DFT results

## CaF2 (calcium difluoride) (space group Fm-3m, no. 225)
r²SCAN results
frequency of the strongest IR mode: 262 cm⁻¹
integrated IR intensity (strongest peak): 825 km/mol
sum of infrared (IR) band intensities: 825 km/mol
highest polar longitudinal optical phonon frequency: 476 cm⁻¹
experimental value: zone-centre LO phonon 460 cm⁻¹